DFT results

## Ba5Rh6Sb6 (#229)
a learned potential, quasi-harmonic to first order, at constant pressure, on a structure that the potential relaxed and DFT didn't results
C_p at 300 K (MLIP): 420 J/(mol K)

## Y13Rh4Sb9Te4 (#146)
a learned potential, harmonic, at constant volume, on a structure that the potential relaxed and DFT didn't results
MLIP harmonic C_V(298 K): 723 J/(mol K)